| Compound | Symmetry | Method | Remark | Result |
|---|---|---|---|---|
| cadmium zinc gallium oxide (CdZnGa4O8) | #160 | r²SCAN | - | volume of the conventional unit cell (hexagonal axes, 42 atoms) 458.3 Å³ |
| scandium gallium germanide (ScGaGe2) | #123 | r²SCAN | - | volume of the conventional unit cell (4 atoms) 70.80 Å³ |
| Co4Ni3Cu | P2/m | SevenNet-l3i5 (machine-learned potential) | - | volume of the conventional unit cell 87.72 Å³; number of formula units Z 1; volume per atom 10.97 Å³ |
| Mn3WO6 | R-3 | MACE-MPA-0 (machine-learned potential) | not the ground state | volume of the conventional unit cell (hexagonal axes) 774.5 Å³; number of formula units Z 6 |
| intermetallic FeCoPt4 | #11 | GGA-PBEsol | - | volume of the conventional unit cell (Z = 2) 166.9 Å³ |
| potassium palladium arsenide (K2PdAs2) | #63 | HSEsol | - | volume of the conventional unit cell 552.0 Å³; number of atoms in the cell 20; volume per atom 27.60 Å³ |
| Heusler GaNi2Zr | #225 | r²SCAN | - | volume of the conventional unit cell 222.9 Å³; number of formula units Z 4 |
| Sn2SiO4 | P2 | r²SCAN+rVV10 | - | volume of the conventional unit cell 475.2 Å³; number of formula units Z 4; volume per atom 16.97 Å³ |
| Cd2SSe | Pmmn | r²SCAN | - | volume of the conventional unit cell 173.5 Å³; number of formula units Z 2 |
| ordered Zr0.75Hf0.25O2 | #115 | GGA-PBE | - | volume of the conventional unit cell (12 atoms) 136.9 Å³; volume per atom 11.41 Å³ |
| yttrium manganese iron oxide (Y4MnFe3O12) | #2 | r²SCAN | - | volume of the conventional unit cell 224.0 Å³; number of formula units Z 1; volume per atom 11.20 Å³ |
| S7SeSn2Zr2 | #6 | HSE06+D3 | - | volume of the conventional unit cell 287.4 Å³; number of formula units Z 1 |
| Ni2Si | Pnma | GGA-PBEsol | - | volume of the conventional unit cell 127.4 Å³; number of formula units Z 4 |
| AgAu3CuIn4Pd3 | #156 | r²SCAN | - | volume of the conventional unit cell (12 atoms) 209.9 Å³; volume per atom 17.49 Å³ |
| lead selenide (PbSe) | #140 | GGA-PBE | - | volume of the conventional unit cell (16 atoms) 447.4 Å³ |
| LiCa2ScSe4 | P2/m | r²SCAN | - | volume of the conventional unit cell (8 atoms) 185.6 Å³; volume per atom 23.20 Å³ |